| crystal | symmetry | functional | remark | result |
|---|---|---|---|---|
| orthorhombic SrSnO3 | Pnma | HSE06 | - | magnetic moment per formula unit 0.00 μB |
| Na2Mn2BiAs | P4mm | r2SCAN+rVV10 | - | total magnetic moment 0.00 μB per formula unit |
| La2Mo3O12 | C2/c | r2SCAN+U | - | total magnetic moment 0.00 μB per formula unit |
| K3NaW2O8 | C2/c | r2SCAN+rVV10 | - | total spin moment per formula unit 0.00 μB |
| Fe2AsI | P-6m2, #187 | PBEsol | another spin order may be lower | total magnetic moment 4.27 μB per formula unit |
| LiTiO(AsO4) | Pnma, #62 | r²SCAN | - | net magnetic moment 0.00 μB/formula unit |
| Sc5Al9Si4 | C2/m, #12 | PBE | - | total magnetic moment 0.00 μB/formula unit |
| MnIrTe4 | P2/m, #10 | r²SCAN | the magnetic order is undecided | magnetic moment per formula unit 3.69 μB |